H2NaPd2 (space group #191)
functional: r²SCAN
unit cell volume (5 atoms): 63.05 Å³
volume per atom: 12.61 Å³

AsCl5 (space group Pmmn)
functional: r²SCAN+D4
unit cell volume: 337.7 Å³
number of formula units Z: 2

rosiaite (O6PbSb2)
functional: PET-OMAD-S (machine-learned potential)
unit cell volume: 132.7 Å³
number of atoms in the cell: 9
volume per atom: 14.74 Å³

Cs2SBrF6 (space group Fm-3m)
functional: PET-MAD-S 1.6 (machine-learned potential)
unit cell volume: 874.2 Å³
number of formula units Z: 4

Ru
functional: GFN1-xTB (tight binding)
unit cell volume (2 atoms): 28.12 Å³

Cu3Si4 (space group #139)
functional: PET-OMat-S (machine-learned potential)
unit cell volume: 191.3 Å³
number of atoms in the cell: 14
volume per atom: 13.66 Å³

Pt2RhTa3 (space group #123)
functional: TM
unit cell volume (6 atoms): 95.04 Å³

AsIS (space group #156)
functional: r²SCAN+D3(BJ)
unit cell volume: 80.09 Å³
number of formula units Z: 1